Task: estimate the r2SCAN with HSE06 band edges result for a F-on-O substitution (F(O)) in double perovskite Sr2SmSbO6 (Wyck. 4e, frac. coords [0.18, 0.03, 0.27]).
Answer: 0–0 transition energy for hole capture starting from charge state -1 3.87 eV, d_FC (hole capture, initial charge state -1) 1.40 eV, average phonon energy for hole capture in charge state -1 58 meV, lower bound on the Huang–Rhys factor S for hole capture in charge state -1 24.3, classical energy barrier for hole capture by multiphonon emission at charge -1 1.09 eV and emission maximum assuming radiative hole capture by a center of charge -1 2.47 eV

Task: estimate the HSE06 result for monoclinic Tl3NdTm2Se6 (thallium neodymium thulium selenide) (C2/m) (remark: 4f levels left out).
Answer: computed minimum direct band gap 2.03 eV, computed band gap with SOC 1.63 eV and computed smallest same-k valence-to-conduction gap with SOC 1.86 eV

Task: estimate the r2SCAN result for orthorhombic AuGeS (Pmn21) (T = 300 K).
Answer: frequency below which phonons contribute 50% of κ_L 42 cm-1 and frequency below which phonons contribute 90% of κ_L 129 cm-1

Task: estimate the PBEsol result for the (001) surface plane of orthorhombic Ca2MgO3 (calcium magnesium oxide) (Immm) (slab thickness = 19.5 Å).
Answer: conduction band minimum below the vacuum level 1.19 eV

Task: estimate the SOGGA result for tetragonal Fe-Ni compound FeNi5 (110) (P4/mmm) (slab thickness = 3.5 Å) (remark: doubtful: it includes the strain energy of another functional's geometry).
Answer: surface energy per unit area 2.76 J/m2

Q: What does r2SCAN give for monoclinic Ni-Pt compound NiPt (C2/m)?
A: The bare plasma frequency ω_pl is 6.05 eV, the Fermi velocity v_F (rms) is 4.39 ×10⁵ m/s, the interconnect figure of merit ρλ is 7.34 ×10⁻¹⁶ Ω m², the minimum unscreened plasma frequency is 5.44 eV, the maximum plasma frequency is 6.81 eV and the ρλ along the most favorable axis is 6.04 ×10⁻¹⁶ Ω m².

Q: What does r2SCAN+U give for CaMnP2O7 (P-1)?
A: The Pugh's ratio B/G is 1.77, the speed of sound (longitudinal) is 5.99 km/s, the shear wave velocity is 3.40 km/s, the mean acoustic wave velocity is 3.78 km/s, the Debye temperature (Θ_D) is 494 K and the amorphous limit of the lattice thermal conductivity is 1.4 W/(m K).

Q: What does r2SCAN give for a neutral As vacancy in CuAu-ordered Ga2AsP (P-4m2) (As-rich)?
A: The formation energy is 3.73 eV.

Task: estimate the r2SCAN result for tetragonal Y2Ni5C3 (yttrium nickel carbide) (P4/mbm).
Answer: electronic density of states at the Fermi level N(E_F) 0.30 per eV per atom

Task: estimate the r2SCAN result for tetragonal Mn-Co-Ga compound MnCo3Ga4 (P4/mmm).
Answer: G-modulus 71.9 GPa, E 185 GPa, ν 0.29, calculated density 8.70 g/cm³, inverse volume compressibility 146 GPa and universal anisotropy 1.3

Task: estimate the r2SCAN result for Pb2GeF8 (C2/m) (remark: elastically unstable).
Answer: C11 88.6 GPa, C12 29.2 GPa, C13 43.6 GPa, C22 122 GPa, C23 29.5 GPa and C33 81.5 GPa

Q: What does r2SCAN give for TiPdIrAu (I-4m2) (on the lattice of TiPdNiAu)?
A: The in-plane ρ_0 × λ (⊥ c) is 15.52 10⁻¹⁶ Ω m² and the product of resistivity and electron mean free path along the c direction is 9.501 10⁻¹⁶ Ω m².

Task: estimate the HSE06 result for hexagonal TlScS2 (thallium scandium sulfide) (P63/mmc).
Answer: high-frequency dielectric constant 7.39, refractive index 2.72, refractive index anisotropy (Δn) 0.157, reflectivity below the band gap 0.213 and electronic polarizability α_e 15.1 Å³ per formula unit

Q: What does r2SCAN+rVV10 give for cubic Fr2AgGaCl6 (francium silver gallium chloride) (Fm-3m)?
A: The shortest Ga–Cl bond length is 2.40 Å, the shortest Ag–Cl bond length is 2.73 Å and the shortest Fr–Cl bond length is 3.63 Å.

Q: What does r2SCAN give for trigonal Hf9Si8N16 (P31m) (spin polarization neglected)?
A: The calculated density is 8.28 g/cm³, the atomization energy per atom is 6.59 eV per atom and the electronic density of states at the Fermi level N(E_F) is 0.095 per eV per atom.

Task: estimate the r2SCAN+rVV10 shifted to the HSE06 gap result for monoclinic C14H17NO2 (P21).
Answer: photon energy hν at the 1 per micron onset of direct absorption 5.35 eV, computed absorption edge offset above E_g 0.00 eV, photon energy hν at the 10 per micron onset of direct absorption 5.51 eV, direct contribution to the absorption coefficient at 589 nm 0.00 per μm and ideal solar cell efficiency for a 0.5 μm thick absorber with direct absorption only 0.0 %